Q: What does r2SCAN+rVV10 with HSE06 band edges give for sulfur substituting for fluorine in C₁₈H₆F₆N₂O₄ (P2₁/c) (Wyckoff 4e, x = 0.33, y = 0.02, z = 0.72) (remark: further charges may be stable)?
A: The no-phonon line energy for hole trapping by the defect in charge state -1 is 1.83 eV, the Franck–Condon relaxation energy on hole trapping by the -1 charge state is 0.23 eV, the mean phonon energy Eph for capture of a hole by the -1 charge state is 111 meV, the Eem (radiative h⁺ capture, initial charge -1) is 1.60 eV and the FWHM at room temperature of the luminescence from hole capture by a centre of charge -1 is 0.38 eV.

Task: estimate the r2SCAN with HSE06 band edges result for interstitial O in HfTiO4 (P-1).
Answer: no-phonon line energy for hole trapping by the defect in charge state -1 2.60 eV and classical barrier for nonradiative hole capture in charge state -1 0.04 eV

Task: estimate the r2SCAN with HSE06 band edges result for germanium substituting for phosphorus in BaP₈ (P1̄) (2i position, fractional coordinates 0.1, 0.73, 0.96).
Answer: 0–0 transition energy for electron capture starting from charge state 0 1.01 eV, Franck–Condon shift for electron capture at charge 0 0.19 eV, average vibrational quantum for electron capture by a centre of charge 0 25 meV, lower bound on the electron–phonon coupling strength (Huang–Rhys S) for electron capture at defect charge 0 7.5, classical barrier for nonradiative electron capture in the 0 charge state 0.88 eV and emission peak energy for radiative electron capture in charge state 0 0.82 eV

Q: What does r2SCAN with HSE06 band edges give for manganese substituting for niobium in Wadsley–Roth Nb₉O₂₁(PO₄) (I4̄) (8g site at (0.11, 0.22, -0.01)) (remark: further charges may be stable; By its imaginary polar vibration the perfect crystal would distort at 0 K, and these numbers are for the undistorted form)?
A: The no-phonon line energy for hole trapping by the defect in charge state -2 is 2.64 eV, the Franck–Condon relaxation energy on hole trapping by the -2 charge state is 1.08 eV, the mean phonon energy Eph for capture of a hole by the -2 charge state is 84 meV and the lower limit of the Huang-Rhys parameter for hole capture at q = -2 is 12.8.

Task: estimate the r2SCAN with HSE06 band edges result for interstitial O in Li2HfO3 (C2/c).
Answer: 0–0 transition energy for electron capture starting from charge state -1 2.55 eV, Franck–Condon shift for electron capture at charge -1 1.76 eV and average vibrational quantum for electron capture by a centre of charge -1 68 meV

Q: What does DFT-HSE06 give for niobium substituting for titanium in orthorhombic perovskite barium titanate (remark: further charges may be stable; By its imaginary polar vibration the perfect crystal would distort at 0 K, and these numbers are for the undistorted form)?
A: The no-phonon line energy for hole trapping by the defect in charge state 0 is 3.41 eV, the Franck–Condon relaxation energy on hole trapping by the 0 charge state is 0.84 eV, the mean phonon energy Eph for capture of a hole by the 0 charge state is 80 meV, the lower limit of the Huang-Rhys parameter for hole capture at q = 0 is 10.5, the classical barrier for nonradiative hole capture in charge state 0 is 1.95 eV and the Eem (radiative h⁺ capture, initial charge 0) is 2.56 eV.

Task: estimate the r2SCAN with HSE06 band edges result for the oxygen vacancy in Cd₃SiO₅ (tricadmium silicate) (P4/nmm) (2c lattice site at (0.25, 0.25, 0.89) in reduced coordinates) (remark: further charges may be stable).
Answer: no-phonon line energy for hole trapping by the defect in charge state +1 1.93 eV, Franck–Condon relaxation energy on hole trapping by the +1 charge state 0.99 eV, mean phonon energy Eph for capture of a hole by the +1 charge state 33 meV, lower limit of the Huang-Rhys parameter for hole capture at q = +1 29.9, classical barrier for nonradiative hole capture in charge state +1 0.22 eV and Eem (radiative h⁺ capture, initial charge +1) 0.94 eV

Q: What does r2SCAN with HSE06 band edges give for Fe on Hf's site in Ba2HfTiO6 (P4mm)?
A: The 0–0 transition energy for electron capture starting from charge state 0 is 2.85 eV, the Franck–Condon shift for electron capture at charge 0 is 1.39 eV, the average vibrational quantum for electron capture by a centre of charge 0 is 65 meV and the lower bound on the electron–phonon coupling strength (Huang–Rhys S) for electron capture at defect charge 0 is 21.6.